First-principles data

According to r²SCAN with HSE06 band edges, the La/SiGe(001) contact has an electron barrier of 0.47 eV and a hole barrier of 0.56 eV. According to r²SCAN, GeSiTa [C2/m] has a mean distance from the Ta site to its 10 nearest neighbours of 2.734 Å. According to r²SCAN, Ca2Ga3Sn [Cm] has a bulk modulus of 51 GPa. At the optPBE-vdW level, zinc-blende beryllium sulfide [F-43m] (-0.75% biaxial strain parallel to (111)) shows a mean electron effective mass of 0.38 m_e. According to r²SCAN, LaS2 [Pnma] has an isochoric specific heat at 298 K of 0.340 J/(g K). According to r²SCAN, ordered Zr0.75Ti0.25N [Pm-3m] has a plasma frequency of 6.95 eV, a rms Fermi velocity of 7.46 ×10⁵ m/s and a resistivity times mean free path of 7.96 ×10⁻¹⁶ Ω m². According to HSE06 + spin-orbit coupling, free carriers (electrons) in titanium triselenide (TiSe3) [P2_1/m] has a Seebeck coefficient at 900 K (doping 1e+18 per cm³) of -196 μV/K, a Seebeck coefficient at 900 K (doping 1e+19 per cm³) of -305 μV/K, a Seebeck coefficient at 900 K (doping 1e+20 per cm³) of -322 μV/K and a Seebeck coefficient at 900 K (doping 1e+21 per cm³) of -148 μV/K. At the r²SCAN level, As2MnMo [Pmn2_1] shows a formation energy of -0.34 eV/atom. According to PBEsol, BaAuZn2 [R-3m] has a volume of 24.2 Å³/atom. According to r²SCAN, Ba2F4O3W [Cc] has a gap slope with pressure of 19.8 meV/GPa, a calculated gap slope with log volume of -1.26 eV, a calculated least direct gap slope with log volume of -1.30 eV and a hydrostatic bulk modulus of 63.9 GPa. According to r²SCAN, the (100) surface of Ru4Al3B2 [P4/mmm] (ending in Al over 2 B) has a work function of 4.05 eV. At the r²SCAN level, CaGeSe2O8 [R-3m] shows a volume of 13.6 Å³/atom. According to HSE06, the (10-10) facet of Mo6Nb [R-3] (10.2 Å slab) has a work function of 4.26 eV. According to HSE06, silicon substituting for gallium at the Pt(110)/β-Ga2O3(100) interface (areal density 1.89 × 10¹⁴ cm⁻²) (remark: a lone dopant may differ; an idealized interface; the same calculation in r2SCAN failed its lab check on Si and Ge) has an energy relative to the main interface site (in place of Ga, in the interior of β-Ga2O3) of 1.06 eV, an energy relative to the main interface site (in place of Ga, in the fourth atomic layer of β-Ga2O3) of 0.31 eV and an energy relative to the main interface site (in place of Ga, in the second atomic layer of β-Ga2O3) of 0.00 eV. According to r²SCAN+rVV10, DyHI2 [R3m] has a hole mass (in the ab plane) of 1.3 m_e and a hole mass (along c) of 0.77 m_e. According to r²SCAN shifted to the HSE06 gap + spin-orbit coupling, AgInHfTe3 [Cmcm] has a refractive index at long wavelengths of 4.48, an electronic permittivity of 20.0, a refractive index at 589 nm of 4.30, a birefringence at long wavelengths of 0.898, a birefringence at 589 nm of 0.447 and an onset of direct absorption at 1 per μm of 0.39 eV. According to r²SCAN, zinc aluminum selenide (ZnAl2Se4) [P-42m] has a hole mass (in the ab plane) of 0.69 m_e and a hole mass (along c) of 2.3 m_e. According to r²SCAN+rVV10, a film of rhombohedral LaAlO3(01-12) on Bi2TeO6(010), coincidence cell 2 has a shortest distance across of 2.12 Å. According to r²SCAN+rVV10, a film of TiN(100) on WC(10-10) has a work of separation of 2.13 J/m², a shortest distance across of 2.17 Å and a contact potential of -2.64 eV. At the r²SCAN shifted to the HSE06 gap level, ErLi2Se4Y [P2/m] shows a refractive index at 589 nm (perpendicular to the bc plane) of 2.53, a refractive index at 589 nm (along b) of 2.67 and a refractive index at 589 nm (along c) of 2.67. According to r²SCAN+rVV10, Au2BaSSe3Sn [P1] has a mean on site force constant (Ba) of 42 N/m, a mean on site force constant (Au) of 106 N/m, a mean on site force constant (Sn) of 196 N/m, a mean on site force constant (Se) of 119 N/m and a mean on site force constant (S) of 122 N/m. At the PBEsol level, Nb2PtSi2 [Immm] shows a bulk modulus of 221 GPa. At the HSE06 level, As2P6Sr5 [C2/m] shows a calculated least direct gap of 1.84 eV and a calculated band gap with spin-orbit coupling of 1.70 eV. At the r²SCAN level, Cs3IO5 [Cmcm] shows an energy above hull of 0.0 meV/atom, a cohesive energy of 3.19 eV/atom, a density of 5.05 g/cm³ and a formation energy with spin-orbit coupling of -1.236 eV/atom. According to r²SCAN, Ca2Ni4AsP3 [P-4m2] has a states at the Fermi level per eV per atom of its element (Ca 3d) of 0.27, a states at the Fermi level per eV per atom of its element (Ni 3d) of 0.70, a states at the Fermi level per eV per atom of its element (As 4s) of 0.093, a states at the Fermi level per eV per atom of its element (As 4p) of 0.29 and a states at the Fermi level per eV per atom of its element (P 3p) of 0.43. According to HSEsol, Al2CuTi [Imm2] (same cell size and shape as CoCuAl2) has a lowest optical phonon at the zone centre (negative if imaginary) of 208.8 cm⁻¹. According to r²SCAN, Rh2Si2Y [I4/mmm] has a field gradient Vzz (Y) of -3.24 ×10²¹ V/m², a field gradient's asymmetry (Y) of 0.00, a field gradient Vzz (Rh) of -1.71 ×10²¹ V/m², a field gradient's asymmetry (Rh) of 0.00, a field gradient Vzz (Si) of 0.79 ×10²¹ V/m² and a field gradient's asymmetry (Si) of 0.00. According to r²SCAN, VCoRuRh [Pmmm] has a mean field temperature of 362 K, a magnon bandwidth of 263 meV and a fastest magnon speed of 51 km/s. According to r²SCAN, Nb2W3 [I4/mmm] has an interband ε2 (0.5 eV) of 56, an interband ε2 (0.75 eV) of 38, an interband ε2 (1 eV) of 25, an interband ε2 (1.25 eV) of 28, an interband ε2 (1.5 eV) of 30 and an interband ε2 (2 eV) of 24. According to r²SCAN+U and HSE06, F5Mn6O7 [Cm] (remark: signs depend on the cell's orientation) has a piezoelectric strain coefficient (d31) of 1.1 pC/N, a piezoelectric strain coefficient (d32) of 0.0 pC/N, a piezoelectric strain coefficient (d33) of 1.5 pC/N and a piezoelectric strain coefficient (d35) of -3.3 pC/N. At the r²SCAN+rVV10 shifted to the HSE06 gap level, Cs6Ag2Br3Cl [C2/m] shows a calculated onset above band gap of 0.23 eV, an onset of direct absorption at 10 per μm of 2.64 eV, a direct absorption at 589 nm of 0.00 per μm and an efficiency of an ideal solar cell 0.5 μm thick by direct absorption of 9.5 %. At the r²SCAN level, AlSr2Zn [Amm2] shows a reflectance (450 nm) of 51 %, a reflectance (550 nm) of 40 %, a reflectance (633 nm) of 51 % and a reflectance (650 nm) of 52 %.